DFT results

BaGaH5 (P6_3/m) | r²SCAN | calculated direct band gap: 3.28 eV
RbBiF6 (rubidium hexafluorobismuthate) (Fm-3m) | HSE | calculated direct band gap: 5.68 eV
Cs2LuCl5 (Cmcm) | GGA-PBE | calculated direct band gap: 5.07 eV
Na2PdCl6 (sodium hexachloropalladate) (R-3) | HSE | calculated direct band gap: 2.72 eV
Sr3SiI2 (Immm) | HSE | calculated direct band gap: 0.61 eV
K2Mg(CO3)2 (R-3m) | HSE | calculated direct band gap: 6.24 eV | D_calc: 2.74 g/cm³ | decomposition energy (negative if stable): -5 meV/atom; vs expt.: density = 2.671 g/cm³ (single crystal)
Zr2MoO4(PO4)2 (Pbcn) | r²SCAN | calculated direct band gap: 3.64 eV
K3Sc3Zr2O10 (Cmcm) | r2SCAN+rVV10 | calculated direct band gap: 4.74 eV
YBr3 (yttrium(III) bromide) (R-3) | HSE | calculated direct band gap: 5.22 eV
HgCdS2 (P3m1) | HSE | calculated direct band gap: 1.18 eV
Tl2Lu3AsTe4 (R-3m) | HSE | calculated direct band gap: 1.58 eV
K2Ba2V3F12 (P-3) | r2SCAN+U | calculated direct band gap: 3.27 eV
Cu3TaTe4 (copper tantalum telluride) (P-43m) | HSEsol | calculated direct band gap: 2.27 eV | calculated band gap including spin-orbit coupling: 1.63 eV | D_calc: 7.09 g/cm³ | decomposition energy (negative if stable): -78 meV/atom
Ba15Be4O12Te7 (P-3m1) | HSE | calculated direct band gap: 1.55 eV
K2TiS3 (Cmcm) | HSEsol | calculated direct band gap: 2.02 eV | D_calc: 2.38 g/cm³ | decomposition energy (negative if stable): -33 meV/atom
Na2C2O4 (disodium oxalate) (Fddd) | HSE | calculated direct band gap: 6.47 eV
Li5Al3Si2P2 (P-4m2) | HSE | calculated direct band gap: 0.95 eV | D_calc: 1.95 g/cm³ | decomposition energy (negative if stable): 24 meV/atom
HgCdSe2 (P3_221) | HSE | calculated direct band gap: 1.57 eV
Si2B3O4N3 (P1) | r²SCAN | calculated direct band gap: 4.64 eV
BaAg2SiTe4 (I-42m) | HSE | calculated direct band gap: 0.79 eV | D_calc: 5.71 g/cm³
Zn2BeN2 (P6_3/mmc) | HSE | calculated direct band gap: 0.82 eV | D_calc: 5.56 g/cm³
orthorhombic lanthanum indate | HSE | calculated direct band gap: 4.34 eV | D_calc: 7.16 g/cm³ | decomposition energy (negative if stable): -15 meV/atom
Rb2ZnO2 (Ibam) | HSE | calculated direct band gap: 3.58 eV
BaCaHg2O4 (R-3m) | HSEsol | calculated direct band gap: 4.04 eV | D_calc: 6.74 g/cm³ | decomposition energy (negative if stable): 53 meV/atom
Cs2O2 (cesium peroxide) (Immm) | HSE | calculated direct band gap: 3.29 eV
Cu2AsPS2 (C222_1) | HSE | calculated direct band gap: 1.39 eV
MgSc2Te4 (Fd-3m) | r2SCAN+rVV10 | calculated direct band gap: 0.74 eV
LiAl2Se3I (Cm) | HSE | calculated direct band gap: 2.90 eV
TaVO5 (Pnma) | r²SCAN | calculated direct band gap: 2.58 eV
RbNdTe2 (R-3m) | HSE (remark: 4f levels left out) | calculated direct band gap: 2.67 eV
PbPoO3 (R3m) | r²SCAN | calculated direct band gap: 1.33 eV
FeTiTe (F-43m) | HSE | calculated direct band gap: 2.63 eV